| compound | symmetry | functional | result |
|---|---|---|---|
| cubic intermetallic Mg3Ga | No. 221 | DFT (LDA) | volume of the conventional unit cell (Z = 1) 76.70 Å³; volume per atom 19.17 Å³ |
| orthorhombic lithium nickel manganese oxide (LiNiMnO4) | No. 74 | PBE+U | volume of the conventional unit cell 279.2 Å³; number of formula units Z 4; volume per atom 9.970 Å³ |
| monoclinic HfTiSSe2Te | No. 6 | rev-vdW-DF2 | volume of the conventional unit cell 145.2 Å³; number of formula units Z 1 |
| AgZn2AlSe4 | I-42m | DFT-r2SCAN | volume of the conventional unit cell 378.6 Å³; number of atoms in the cell 16; volume per atom 23.66 Å³ |
| orthorhombic CuCrTeO6 | No. 34 | r2SCAN+U | volume of the conventional unit cell (Z = 2) 185.4 Å³ |
| rhombohedral Ba2ZnTeO6 | No. 166 | r2SCAN+rVV10 | volume of the conventional unit cell (hexagonal axes, 60 atoms) 835.8 Å³ |
| MgCdZn2Te4 | P-42m | DFT-PBEsol | volume of the conventional unit cell 245.9 Å³; number of formula units Z 1 |
| Ba4LaO5 | I4 | SevenNet-0 (machine-learned potential) | volume of the conventional unit cell (20 atoms) 427.6 Å³ |
| orthorhombic ordered BaLaSb0.75As0.25 | No. 38 | DFT-r2SCAN | volume of the conventional unit cell (24 atoms) 898.8 Å³; volume per atom 37.45 Å³ |
| Mg2InGa6 | Immm | DFT-r2SCAN | volume of the conventional unit cell (18 atoms) 358.2 Å³; volume per atom 19.90 Å³ |
| RbZnNiF6 | Imma | r2SCAN+U | volume of the conventional unit cell 519.5 Å³; number of formula units Z 4 |
| tetragonal intermetallic Gd2Pd2Cd | No. 127 | DFT-r2SCAN | volume of the conventional unit cell 223.8 Å³; number of formula units Z 2 |
| orthorhombic platinum germanide (PtGe4) | No. 68 | DFT-PBEsol | volume of the conventional unit cell 350.9 Å³; number of formula units Z 4 |
| monoclinic intermetallic V2Ni | No. 12 | SG4 | volume of the conventional unit cell 72.00 Å³; number of atoms in the cell 6; volume per atom 12.00 Å³ |
| rhombohedral KTaBr3Cl3 | No. 160 | r2SCAN+rVV10 | volume of the conventional unit cell (hexagonal axes, Z = 3) 773.8 Å³ |
| rhombohedral ordered In0.5Al0.5P0.25As0.75 | No. 160 | CHGNet 0.3.0 (machine-learned potential) | volume of the conventional unit cell (hexagonal axes, 24 atoms) 503.5 Å³ |
| Ni4PdGa3 | P4/mmm | DFT-PBEsol | volume of the conventional unit cell (8 atoms) 96.00 Å³ |
| Ti2N2O | I4/mmm | PET-OMAD-S (machine-learned potential) | volume of the conventional unit cell (10 atoms) 138.7 Å³ |
| triclinic ZnCo(PO4)(OH) | No. 2 | r2SCAN+U | volume of the conventional unit cell 212.2 Å³; number of formula units Z 2 |
| tetragonal intermetallic VRh2Ir | No. 123 | DFT-r2SCAN | volume of the conventional unit cell (4 atoms) 54.23 Å³; volume per atom 13.56 Å³ |
| hexagonal intermetallic LiCuAl | No. 189 | DFT-r2SCAN | volume of the conventional unit cell (Z = 3) 119.6 Å³; volume per atom 13.29 Å³ |
| hexagonal intermetallic MoAu5 | No. 189 | SevenNet-l3i5 (machine-learned potential) | volume of the conventional unit cell (6 atoms) 107.7 Å³; volume per atom 17.96 Å³ |
| Zr3Te2 | I4/mmm | HSE06+D3(BJ) | volume of the conventional unit cell (10 atoms) 232.5 Å³; volume per atom 23.25 Å³ |
| rhombohedral Zr2CN | No. 166 | DFT-r2SCAN | volume of the conventional unit cell (hexagonal axes, Z = 3) 151.1 Å³; volume per atom 12.59 Å³ |
| tetragonal intermetallic TaSn2 | No. 140 | r2SCAN+rVV10 | volume of the conventional unit cell 264.5 Å³; number of formula units Z 4; volume per atom 22.04 Å³ |
| monoclinic KOH (potassium hydroxide) | No. 14 | DFT-r2SCAN | volume of the conventional unit cell 163.1 Å³; number of formula units Z 4; volume per atom 13.59 Å³ |
| tetragonal strontium lanthanum tin oxide (Sr2LaSnO) | No. 123 | r2SCAN+rVV10 | volume of the conventional unit cell 131.1 Å³; number of atoms in the cell 5 |
| 2-manganese tetraphosphide | - | MS0 | volume of the conventional unit cell 144.9 Å³; number of formula units Z 2 |
| orthorhombic PdN2O2F4 | No. 64 | DFT-r2SCAN | volume of the conventional unit cell 536.0 Å³; number of atoms in the cell 36; volume per atom 14.89 Å³ |
| tetragonal intermetallic WAl3 | No. 123 | r2SCAN+rVV10 | volume of the conventional unit cell 61.57 Å³; number of atoms in the cell 4; volume per atom 15.39 Å³ |
| Cd2OTe | I-42d | DFT-PBEsol | volume of the conventional unit cell 372.0 Å³; number of atoms in the cell 16 |
| rhombohedral intermetallic Sc2Pt3Al | No. 166 | MACE-MPA-0 (machine-learned potential) | volume of the conventional unit cell (hexagonal axes, Z = 3) 308.8 Å³ |